DFT results

- CdCu4HgI8 (No. 38): DFT (LDA) conventional cell volume 848.1 Å³, number of formula units Z 2, volume per atom 30.29 Å³
- Fe8Si7Ge (R3): MACE-MPA-0 (machine-learned potential) cell volume (hexagonal axes) 526.9 Å³, number of formula units Z 3
- NbSb (No. 198): WC unit cell volume 156.8 Å³, number of atoms in the cell 8
- As2K4Zn (No. 20): WC unit cell volume (Z = 4) 915.4 Å³, volume per atom 32.69 Å³
- K2AgRhH6 (P-3m1): DFT (r2SCAN) volume of the conventional unit cell 150.3 Å³, number of formula units Z 1
- Au2PdZn (No. 139): DFT (r2SCAN) unit cell volume (16 atoms) 255.0 Å³
- L12 AgPt3 (No. 221): DFT (PBE) unit cell volume (Z = 1) 63.82 Å³
- CuNi4Sc (No. 216): SevenNet-l3i5 (machine-learned potential) volume of the unit cell 301.7 Å³, number of atoms in the cell 24, volume per atom 12.57 Å³
- Cd16K3 (No. 126): DFT (r2SCAN) cell volume 971.7 Å³, number of formula units Z 2
- BaFe2S3 (No. 26): DFT (r2SCAN) conventional cell volume (Z = 4) 539.0 Å³, volume per atom 22.46 Å³
- CuTi2V (No. 131): DFT (PBEsol) volume of the conventional unit cell 112.2 Å³, number of atoms in the cell 8
- Ba2MnTiO6 (R-3m): r2SCAN+U conventional cell volume (hexagonal axes) 782.4 Å³, number of formula units Z 6
- C41Si39 (No. 115): hybrid DFT (HSE06) unit cell volume (Z = 1) 812.8 Å³
- HK5La4O8 (No. 2): DFT (r2SCAN) unit cell volume 1354 Å³, number of atoms in the cell 72, volume per atom 18.81 Å³
- CaGaIrSn (No. 36): DFT (r2SCAN) volume of the conventional unit cell 330.2 Å³, number of atoms in the cell 16
- rock salt BrLi (No. 225): PBE+D4 cell volume 159.8 Å³, number of atoms in the cell 8
- Hf4MgZr5 (No. 123): DFT (r2SCAN) unit cell volume 229.2 Å³, number of formula units Z 1
- BrGa2P (No. 160): PBEsol+D3 unit cell volume (hexagonal axes, 12 atoms) 302.3 Å³
- N6Nb3Ta2V (No. 187): DFT (PBEsol) unit cell volume (Z = 1) 121.5 Å³
- Fe3Ga3Si2 (No. 2): DFT (r2SCAN) volume of the unit cell (16 atoms) 205.3 Å³
- AlLa2Te (No. 123): PET-OMat-S (machine-learned potential) conventional cell volume (Z = 1) 133.9 Å³
- CeCuBi (F-43m): PET-OMat-S (machine-learned potential) cell volume (Z = 4) 311.2 Å³
- tetragonal O3PbTi: DFT (PBEsol) conventional cell volume 62.83 Å³, number of formula units Z 1
- As4BaCaMn2 (No. 31): DFT (r2SCAN) conventional cell volume 375.2 Å³, number of formula units Z 2
- GeHf2O8Zr (No. 121): hybrid DFT (HSE06) volume of the unit cell 259.9 Å³, number of atoms in the cell 24
- Cu2Pd3Se8 (No. 12): DFT (r2SCAN) cell volume V 545.0 Å³, number of formula units Z 2
- PdNiSi2 (Pmn21): MACE-MPA-0 (machine-learned potential) unit-cell volume (8 atoms) 107.9 Å³
- GaInSb2 (No. 156): PET-OMat-S (machine-learned potential) cell volume V 133.5 Å³, number of atoms in the cell 4
- BCSc (No. 194): DFT (r2SCAN) volume of the unit cell (6 atoms) 53.58 Å³
- antifluorite Li2Se (Fm-3m): DFT (PBE) cell volume V (12 atoms) 216.9 Å³, volume per atom 18.07 Å³
- PbPtSi (No. 216): DFT (r2SCAN) cell volume V 253.8 Å³, number of atoms in the cell 12
- LiAgGa2S4 (I-4): MACE-MPA-0 (machine-learned potential) unit cell volume 342.4 Å³, number of atoms in the cell 16